We ran PET-MAD-S 1.6 (machine-learned potential) on MoSe2 (molybdenum selenide) (space group Pnnm) and found that its unit cell volume is 117.5 Å³, its number of formula units Z is 2 and its volume per atom is 19.58 Å³.

We ran PET-OMAD-S (machine-learned potential) on CdZn5Te6 (cadmium zinc telluride) (space group P3m1) and found that its unit cell volume (12 atoms) is 348.0 Å³.